Q: What does r2SCAN+rVV10 give for the (11-1) surface of AsS2 (P21) (ending in S over AsS and, on the other side, ending in S over AsS and 2 S)?
A: The avg. surface energy γs is 0.22 J/m^2 and the directionally averaged mean tensile surface stress f is 0.0 N/m.

Task: estimate the HSE06 result for C₂₈H₂₂N₂Nd₂O₁₈ (No. 2) (remark: 4f levels left out).
Answer: computed E_gap 4.08 eV

Task: estimate the r2SCAN+U result for Li2VF5 (C2/c).
Answer: formation enthalpy -3.20 eV per atom

Task: estimate the PBEsol result for MgVF₆ (No. 12) (remark: doubtful: the gap is so narrow that the bands may be crossed or inverted).
Answer: computed E_gap 0.03 eV

Task: estimate the r2SCAN result for Mn2Sn3O8 (C2/m).
Answer: formation enthalpy -1.81 eV per atom

Q: What does r2SCAN give for LuSeF (No. 62)?
A: The average volume per atom is 20.2 Å^3/atom.

Q: What does PET-OMAD-S (machine-learned potential) give for Mg₂HfTiN₄ (No. 2) (P-1 order)?
A: The GH is 143.1 GPa, the E_VRH is 345.2 GPa, the ω_max(Γ) of the simulation cell is 699.6 cm^-1, the Poisson's ratio (Hill) is 0.206, the polycrystalline longitudinal sound velocity is 7.652 km s⁻¹ and the vt (polycrystal) is 4.656 km s⁻¹.

Q: What does r2SCAN+rVV10 give for BaRhSb (No. 198)?
A: The interband imaginary permittivity ε″ at 3 eV is 5.9 and the interband imaginary permittivity ε″ at 5 eV is 6.2.

Q: What does r2SCAN give for Zr4ZnO2 (Cmcm)?
A: The computed E_gap is 0.00 eV.

Task: estimate the PBEsol result for Fe₆Co₂NiSi₃ (No. 44).
Answer: formation enthalpy -0.40 eV per atom

Q: What does r2SCAN+D3(BJ) give for LuGaCl₆ (No. 5)?
A: The average volume per atom is 25.5 Å^3/atom.

Task: estimate the r2SCAN result for crystalline W3HfN4 on amorphous ZrO2 (remark: a learned potential made the glass).
Answer: electrode work function (WF) after interface cleavage 4.451 eV and work of separation W_sep without relaxation 1.677 J/m^2

Q: What does r2SCAN give for Zr₆Bi₂P (No. 189)?
A: The superconducting energy gap is 0.43 meV, the superconducting gap spread is 28 %, the λL is 110 nm, the ξ is 77 nm, the renormalized Sommerfeld coefficient γ0(1 + λep) is 24 mJ/(K² mol of formula units) and the total density of states at EF (spin up + spin down) is 0.69 per eV per atom.

Q: What does r2SCAN give for Ba₆PtAu₂S (No. 146)?
A: The mean atoms-in-molecules (AIM) basin volume for Ba is 37.7 Å³, the mean atoms-in-molecules (AIM) basin volume for Pt is 46.0 Å³, the mean atoms-in-molecules (AIM) basin volume for Au is 53.8 Å³ and the mean atoms-in-molecules (AIM) basin volume for S is 38.4 Å³.

Task: estimate the r2SCAN result for Ca₂Rh₅InP₂ (No. 127).
Answer: bulk modulus 137 GPa

Task: estimate the r2SCAN result for the (101) surface of Na₃Ge₃TaSi₂O₁₄ (No. 1).
Answer: surface energy per unit area 0.88 J/m^2

Task: estimate the r2SCAN result for MoGeO₂ (No. 12).
Answer: lowest zone-centre optic mode frequency (negative when imaginary) 81.41 cm^-1

Q: What does r2SCAN+rVV10 give for Na₂MgPuCl₈ (No. 10)?
A: The electron effective mass m* is 10.00 m0.

Q: What does r2SCAN with spin–orbit coupling give for hole carriers in La₆BO₆N₃ (No. 63) (remark: The undoped crystal's own electrons and holes change the coefficient by 10 μV/K or more up to 10¹⁸ per cm³ at 900 K, and the second set's often at heavier doping and lower temperature too. Those values hang on the gap, and on giving electrons and holes the same relaxation time. r2SCAN usually makes a gap too narrow. HSE06 gives these bands a gap of 2.02 eV)?
A: The (S²σ/τ)_max at T = 300 K is 8.8 ×10¹⁰ W/(m K² s), the (S²σ/τ)_max at T = 600 K is 12 ×10¹⁰ W/(m K² s) and the (S²σ/τ)_max at T = 900 K is 13 ×10¹⁰ W/(m K² s).

Q: What does r2SCAN+rVV10 with HSE06 band edges give for As₂Se₃(010) with a NaInSe₂(101̄4) overlayer?
A: The barrier height for holes going from NaInSe₂ to As₂Se₃ is -0.08 eV and the barrier height for electrons going from As₂Se₃ to NaInSe₂ is -0.26 eV.

Task: estimate the r2SCAN result for CaPtGa (No. 62) (no spin).
Answer: formation enthalpy -0.99 eV per atom

Q: What does r2SCAN give for LaCd₂SiN (No. 63)?
A: The density of states within about 0.2 eV of the Fermi energy is 0.173 states/eV per atom.

Q: What does MN12-SX give for Ta2BeCo3 (R-3m)?
A: The density of states within about 0.2 eV of the Fermi energy is 0.434 states/eV per atom.

Q: What does AM05 give for CsRbK2Au2Bi2 (Pm) (remark: doubtful: it includes the strain energy of another functional's geometry)?
A: The formation enthalpy is -0.36 eV per atom.